* Rb2Ni2Cr3O12 [P213], temperature: 300: r2SCAN+U four-phonon contribution to the total scattering rate of heat-carrying phonons at 300 K (BTE, r2SCAN+U) 24.6 %, thermal-conductivity-weighted median phonon mean free path Λ50 at 300 K (Boltzmann transport, r2SCAN with Hubbard U) 15.2 nm